Simulation summary

Q: What does DFT (r2SCAN) give for AuPt$_{2}$Mo [P4/mmm]?
A: The NN Mo–Pt separation is 2.72 Å and the NN Au–Au separation is 2.80 Å.

Q: What does r2SCAN+rVV10 give for K2AsP2 [Fmmm]?
A: The NN P–P separation is 2.15 Å, the NN As–P separation is 2.28 Å and the NN K–P separation is 3.38 Å.

Task: estimate the DFT (r2SCAN) result for CdSrF$_{4}$ [I4$_{1}$/a].
Answer: NN Cd–F separation 2.34 Å and NN Sr–F separation 2.47 Å

Q: What does r2SCAN+rVV10 give for C6H24Br2N4O2 [P21/c]?
A: The NN H–O separation is 0.97 Å, the NN H–N separation is 1.02 Å, the NN C–H separation is 1.09 Å and the NN H–Br separation is 2.32 Å.

Q: What does r2SCAN+rVV10 give for CsKSiOS2 [P-1]?
A: The NN Si–O separation is 1.71 Å, the NN Si–S separation is 2.07 Å, the NN K–O separation is 2.65 Å and the NN Cs–O separation is 3.18 Å.

Q: What does r2SCAN+rVV10 give for SnFrSe$_{3}$ [P$\bar{1}$]?
A: The NN Se–Se separation is 2.40 Å, the NN Sn–Se separation is 2.54 Å and the NN Fr–Se separation is 3.68 Å.

Task: estimate the r2SCAN+U result for VGdO$_{3}$ [P$\bar{1}$].
Answer: NN V–O separation 1.98 Å and NN Gd–O separation 2.22 Å

Q: What does r2SCAN+rVV10 give for Ag$_{2}$BaF$_{5}$ [C2/m]?
A: The NN Ag–F separation is 2.17 Å and the NN Ba–F separation is 2.84 Å.

Q: What does r2SCAN+rVV10 give for C$_{16}$H$_{17}$ClO$_{4}$ [P$\bar{1}$]?
A: The NN C–H separation is 1.08 Å, the NN C–O separation is 1.36 Å, the NN C–C separation is 1.38 Å and the NN C–Cl separation is 1.74 Å.

Task: estimate the DFT (r2SCAN) result for RhCaSiN [P4/nmm].
Answer: NN Si–N separation 1.68 Å, NN Ca–N separation 2.32 Å and NN Rh–Si separation 2.34 Å

Q: What does r2SCAN+rVV10 give for La2ScTe2S2 [I4/mmm]?
A: The NN Sc–S separation is 2.41 Å, the NN Sc–Te separation is 2.94 Å and the NN La–S separation is 3.13 Å.

Q: What does DFT (r2SCAN) give for NbHfSb [I4/mmm]?
A: The NN Hf–Sb separation is 2.90 Å and the NN Nb–Nb separation is 2.92 Å.

Q: What does DFT (r2SCAN) give for Ag$_{5}$PtPd$_{2}$ [Pbam]?
A: The NN Pd–Ag separation is 2.81 Å and the NN Pt–Ag separation is 2.82 Å.

Q: What does DFT (r2SCAN) give for Zn$_{5}$Mg$_{6}$ [C2/m]?
A: The NN Mg–Zn separation is 2.73 Å and the NN Zn–Zn separation is 2.76 Å.

Task: estimate the DFT (r2SCAN) result for BaGaSiH [P3m1].
Answer: NN Ga–H separation 1.73 Å, NN Ga–Si separation 2.51 Å and NN Ba–H separation 2.56 Å

Q: What does DFT (r2SCAN) give for NiZr$_{2}$P [Amm2]?
A: The NN Ni–P separation is 2.30 Å, the NN Zr–P separation is 2.70 Å and the NN Zr–Ni separation is 2.71 Å.

Task: estimate the DFT (r2SCAN) result for BaXe$_{5}$F$_{22}$As$_{2}$ [Fmmm].
Answer: NN As–F separation 1.73 Å, NN Xe–F separation 2.01 Å and NN Ba–F separation 2.73 Å

Task: estimate the DFT (r2SCAN) result for GaZn$_{2}$Ni$_{9}$ [P4/mmm].
Answer: NN Ni–Ga separation 2.50 Å, NN Ni–Ni separation 2.50 Å and NN Ni–Zn separation 2.50 Å

Q: What does r2SCAN+rVV10 give for AuSbSe [Cm]?
A: The NN Au–Se separation is 2.62 Å and the NN Sb–Se separation is 2.65 Å.

Q: What does r2SCAN+rVV10 give for PtCs$_{2}$I$_{4}$ [I4/mmm]?
A: The NN Pt–I separation is 2.63 Å and the NN Cs–I separation is 3.87 Å.

Q: What does r2SCAN+rVV10 give for YSmRb$_{2}$Se$_{4}$ [P2/m]?
A: The NN Y–Se separation is 2.89 Å, the NN Sm–Se separation is 2.93 Å and the NN Rb–Se separation is 3.39 Å.

Task: estimate the DFT (r2SCAN) result for Ni$_{3}$Ti$_{2}$Si$_{4}$ [Cmce].
Answer: NN Ni–Si separation 2.25 Å and NN Ti–Si separation 2.68 Å

Q: What does DFT (r2SCAN) give for Sn$_{4}$Ir$_{2}$Ca$_{3}$ [C2/m]?
A: The NN Ir–Sn separation is 2.55 Å, the NN Ca–Ir separation is 3.11 Å and the NN Ca–Sn separation is 3.27 Å.

Task: estimate the DFT (r2SCAN) result for CdRuY$_{4}$ [F$\bar{4}$3m].
Answer: NN Y–Ru separation 2.77 Å, NN Cd–Cd separation 3.05 Å and NN Y–Cd separation 3.30 Å